Sr₂ScTaO₆ (space group P2₁/c), 600 K by DFT-r2SCAN → lattice thermal conductivity along the a axis 2.0 W/m-K, κ_L,b 2.1 W/m-K, κ_L along c 2.0 W/m-K
Sr₂GaBr (space group P2₁/m) by r²SCAN+rVV10 → ΔH_f -1.18 eV/atom
HfCoIrGa (space group F-43m) by DFT-r2SCAN → G 75.4 GPa, E-modulus 201 GPa, Poisson's ratio σ 0.33, D_calc 14 g/cm^3, bulk modulus B 199 GPa, universal anisotropy index A^U 0.54
AlCr5Se8 (space group F-43m), (111) surface, ending in Cr over Al and, on the other side, ending in Cr over 4 Se by DFT-r2SCAN → γ_avg 0.74 J/m^2, average tensile surface stress (τ_11 + τ_22)/2 0.6 N/m
Heusler TiCo₂Sn by DFT (LDA) → calculated band-gap energy 0.00 eV
amorphous Zr63Ta37 by DFT-r2SCAN (remark: a learned potential made the glass; some cells are partly ordered) → harmonic lattice specific heat C_V at 100 K 0.153 J/g·K, harmonic lattice specific heat C_V at 150 K 0.176 J/g·K, harmonic lattice specific heat C_V at 200 K 0.186 J/g·K, harmonic lattice specific heat C_V at 250 K 0.191 J/g·K, harmonic lattice specific heat C_V at 300 K 0.194 J/g·K, harmonic lattice specific heat C_V at 400 K 0.197 J/g·K
MgSbF5 (space group C2/c), (010) surface by DFT-r2SCAN → surface ionization energy 7.74 eV
cubic gallium phosphide (110)/tetragonal bismuth oxyselenide (103) by r²SCAN+rVV10 → W_sep 0.80 J/m^2, d_min (film–substrate) 1.65 Å, interfacial dipole 0.81 eV